First-principles data

| Compound | Space group | Functional | Remark | Result | experiment |
|---|---|---|---|---|---|
| monoclinic RbTcBr<sub>5</sub> | No. 15 | r²SCAN+rVV10 | - | energy above the hull (EAH) 123 meV/atom; cohesive energy of the solid 3.05 eV/atom; ρ<sub>calc</sub> 4.01 g/cm3 | - |
| MgMnCrS4 | C2/c | r2SCAN meta-GGA | - | energy above the hull (EAH) 46 meV/atom; cohesive energy of the solid 4.05 eV/atom; ρ<sub>calc</sub> 3.23 g/cm3 | - |
| monoclinic Na<sub>2</sub>CaCeBr<sub>8</sub> | No. 10 | r²SCAN+rVV10 | - | energy above the hull (EAH) 38 meV/atom; cohesive energy of the solid 3.59 eV/atom; ρ<sub>calc</sub> 3.72 g/cm3 | - |
| trigonal Pb<sub>2</sub>GeBr<sub>6</sub> | No. 162 | r²SCAN+rVV10 | - | energy above the hull (EAH) 40 meV/atom; cohesive energy of the solid 2.98 eV/atom; ρ<sub>calc</sub> 5.36 g/cm3; E<sub>form</sub> (SOC) -0.787 eV/atom | - |
| orthorhombic TlIn<sub>2</sub>SnBr<sub>5</sub> | No. 36 | r²SCAN+rVV10 | - | energy above the hull (EAH) 98 meV/atom; cohesive energy of the solid 2.80 eV/atom; ρ<sub>calc</sub> 4.85 g/cm3; E<sub>form</sub> (SOC) -0.714 eV/atom | - |
| Nd2ScRhO6 | P21/c | r2SCAN meta-GGA | 4f levels left out | energy above the hull (EAH) 0.0 meV/atom; ρ<sub>calc</sub> 7.06 g/cm3 | - |
| orthorhombic FeH<sub>2</sub>Cl<sub>2</sub> | No. 66 | r²SCAN+U+rVV10 | - | energy above the hull (EAH) 59 meV/atom; ρ<sub>calc</sub> 2.26 g/cm3 | - |
| Dy1 K1 O2 | No. 166 | r2SCAN meta-GGA | 4f levels left out | energy above the hull (EAH) 0.0 meV/atom; ρ<sub>calc</sub> 6.07 g/cm3 | density 6.01 g/cm³ (α-NaFeO2 type, X-ray density) |